Q: What does r2SCAN with the gap of HSE06, with independent particles give for 1:2 ordered perovskite Ba₃MgO₉Ta₂?
A: The highest principal refractive index n_max (450 nm) is 2.12.